Simulation summary

PET-OMAD-S (machine-learned potential) gives MgZr2In (space group Fm-3m) a unit cell volume of 338.2 Å³ and a number of atoms in the cell of 16.

r2SCAN meta-GGA gives hexagonal tantalum diboride a unit cell volume (3 atoms) of 27.42 Å³.

DFT (PBEsol) gives Ru2B3 (ruthenium boride) (space group No. 194) a unit cell volume of 92.31 Å³, a number of formula units Z of 2 and a volume per atom of 9.231 Å³.

DFT (PBE) predicts that Ga4 P1 Sb3 (space group No. 215) has a unit cell volume of 220.7 Å³ and a number of atoms in the cell of 8.

MACE-MPA-0 (machine-learned potential) predicts that intermetallic CoAuCu (space group No. 156) has a unit cell volume (Z = 1) of 42.13 Å³.

r2SCAN meta-GGA predicts that Gd3 O12 Sb5 (space group No. 217) has a unit cell volume (Z = 4) of 1290 Å³.

SevenNet-0 (machine-learned potential) gives Ag8 F6 Te1 (space group No. 148) a unit cell volume (hexagonal axes) of 732.3 Å³, a number of formula units Z of 3 and a volume per atom of 16.27 Å³.

DFT-LDA gives silver gallate (space group No. 12) a unit cell volume (8 atoms) of 93.65 Å³.

r2SCAN meta-GGA predicts that RuPd16Si15 (space group Cm) has a unit cell volume (64 atoms) of 940.2 Å³.

r2SCAN meta-GGA gives intermetallic Ni3AuSn2 (space group No. 194) a unit cell volume (Z = 2) of 198.0 Å³.

r2SCAN+rVV10 predicts that lead bismuth oxybromide (space group No. 63) has a unit cell volume (20 atoms) of 406.8 Å³.

r2SCAN+U gives iron(III) arsenate (space group No. 14) a unit cell volume (12 atoms) of 117.2 Å³.

SevenNet-0 (machine-learned potential) predicts that MnFeCo20Cu2 (space group Amm2) has a unit cell volume (Z = 2) of 525.6 Å³.

SCAN predicts that Cs2 P2 Se6 Sn1 (space group No. 14) has a unit cell volume of 1500 Å³ and a number of formula units Z of 4.

MACE-MPA-0 (machine-learned potential) predicts that K3LaTb2S6 (space group C2/m) has a unit cell volume of 660.0 Å³ and a number of atoms in the cell of 24.

r2SCAN+U predicts that F5 Fe1 O2 Zn1 (space group No. 74) has a unit cell volume (36 atoms) of 491.0 Å³.